{"formula": "S₂SnTl", "sg": "#164", "xc": "GGA-PBEsol", "cell volume (4 atoms) [Å³]": 95.48, "volume per atom [Å³]": 23.87}
{"formula": "Ge₄NiPtRu₂", "sg": "#6", "xc": "MACE-MPA-0+D3(BJ) (machine-learned potential)", "cell volume [Å³]": 117.9, "number of atoms in the cell": 8}
{"formula": "BaN₂V", "sg": "#129", "xc": "r2SCAN meta-GGA", "cell volume (Z = 2) [Å³]": 123.8}
{"formula": "CaReBr5Cl", "sg": "P1", "xc": "r2SCAN+rVV10", "remark": "not the ground state", "cell volume (8 atoms) [Å³]": 242.3}
{"formula": "InO", "sg": "P41212", "xc": "MACE-MPA-0 (machine-learned potential)", "cell volume (16 atoms) [Å³]": 370.7}
{"formula": "Mg₃Se₄Zn", "sg": "#166", "xc": "GGA-PBEsol", "cell volume (hexagonal axes) [Å³]": 474.4, "number of formula units Z": 3, "volume per atom [Å³]": 19.77}
{"formula": "Pd2ZnSi2", "sg": "C2/m", "xc": "PET-OMAD-S (machine-learned potential)", "cell volume (Z = 2) [Å³]": 157.3}
{"formula": "Sr4SbBiO", "sg": "I4mm", "xc": "GGA-PBEsol", "cell volume (14 atoms) [Å³]": 425.4}
{"formula": "Heusler LuCu2In", "sg": "Fm-3m", "xc": "GGA-PBEsol", "cell volume (16 atoms) [Å³]": 268.8, "volume per atom [Å³]": 16.80}
{"formula": "HfFe9Ge4Si2Bi", "sg": "R3m", "xc": "r2SCAN meta-GGA", "cell volume (hexagonal axes, 51 atoms) [Å³]": 713.0, "volume per atom [Å³]": 13.98}
{"formula": "Pd₂Sn", "sg": "#194", "xc": "PET-OMat-S (machine-learned potential)", "cell volume [Å³]": 103.5, "number of formula units Z": 2}
{"formula": "CN₂Nb₂Zr", "sg": "#139", "xc": "PET-OMat-S (machine-learned potential)", "cell volume (12 atoms) [Å³]": 139.8}
{"formula": "Al₃Hf₂Ni", "sg": "#166", "xc": "r2SCAN meta-GGA", "cell volume (hexagonal axes) [Å³]": 290.0, "number of formula units Z": 3}
{"formula": "Bi2Ti4O11", "sg": "C2/c", "xc": "r2SCAN+U", "cell volume [Å³]": 839.8, "number of atoms in the cell": 68, "volume per atom [Å³]": 12.35}
{"formula": "AgBaSn", "sg": "#129", "xc": "WC", "cell volume [Å³]": 183.1, "number of atoms in the cell": 6, "volume per atom [Å³]": 30.51}
{"formula": "K2PtTe2", "sg": "Cmc21", "xc": "r2SCAN+D3(BJ)-ATM", "cell volume [Å³]": 654.2, "number of atoms in the cell": 20, "volume per atom [Å³]": 32.71}
{"formula": "Al₅W", "sg": "#182", "xc": "GGA-PBE", "cell volume (Z = 2) [Å³]": 185.6}
{"formula": "Ga2Al2PSb2As", "sg": "C2", "xc": "WC", "cell volume [Å³]": 399.9, "number of atoms in the cell": 16}
{"formula": "Li2ZrTeO6", "sg": "R3", "xc": "r2SCAN meta-GGA", "cell volume (hexagonal axes) [Å³]": 321.3, "number of formula units Z": 3}
{"formula": "L10 NiFe", "sg": "P4/mmm", "xc": "PET-OMat-S (machine-learned potential)", "cell volume (2 atoms) [Å³]": 22.39, "volume per atom [Å³]": 11.19}
{"formula": "Co₂MnTa", "sg": "#225", "xc": "MACE-MPA-0 (machine-learned potential)", "cell volume (16 atoms) [Å³]": 210.8}
{"formula": "B₂Ga₂InSb₅", "sg": "#160", "xc": "GGA-PBEsol", "cell volume (hexagonal axes, 30 atoms) [Å³]": 753.9}
{"formula": "Rb2CdSnCl6", "sg": "R-3", "xc": "HSE06 hybrid DFT", "cell volume (hexagonal axes) [Å³]": 928.0, "number of formula units Z": 3}
{"formula": "GeSi", "sg": "#45", "xc": "DFT-LDA", "cell volume [Å³]": 300.4, "number of formula units Z": 8}